At the r2SCAN level, Mg2Pd2Bi intermetallic (space group #127) shows a calculated bandgap energy of 0.0 eV.
According to r²SCAN+rVV10, Mo2Te3Se (space group #6) has a DOS at the Fermi level (SOC included) of 0.21 per eV per atom.
According to r2SCAN, LaHf2Fe9 (space group R-3m) has an EFG V_zz (La) of -8.05 ×10²¹ V/m², a La-site field-gradient asymmetry parameter of 0.00, a magnitude of the La quadrupole coupling constant of 40.1 MHz, a highest zero-field quadrupole resonance frequency of the La nuclei of 8.60 MHz, an EFG V_zz (Hf) of 4.70 ×10²¹ V/m² and a Hf-site field-gradient asymmetry parameter of 0.00.
At the r²SCAN+U level, the barium iron ruthenium oxide Ba3FeRu2O9 (space group #194) shows a one-dimensional rms displacement of Ba atoms at 0 K of 0.036 Å, a one-dimensional rms displacement of Fe atoms at 0 K of 0.040 Å, a one-dimensional rms displacement of Ru atoms at 0 K of 0.030 Å and a one-dimensional rms displacement of O atoms at 0 K of 0.058 Å.
According to r2SCAN, NbCoRhPd intermetallic (space group #47) has a distance between the nearest cobalt and palladium atoms of 2.68 Å and a distance between the nearest niobium and rhodium atoms of 2.68 Å.
At the PET-MAD (a learned potential that was trained on r²SCAN), at its own relaxed structure and not DFT's level, C15 LaRh2 (space group Fd-3m) shows a formation energy of -0.7 eV/atom.
At the r²SCAN+rVV10 with HSE06 band edges level, the NiTe2/monolayer MoS2 junction (remark: this method failed a lab check: a barrier's change between two contacts, against spectra) shows an n-SBH of 0.541 eV and a p-SBH of 1.537 eV.
At the PBEsol level, YPd2Sn (space group Fm-3m) (remark: without LO-TO splitting) shows an ω_max(Γ) of 174 cm-1.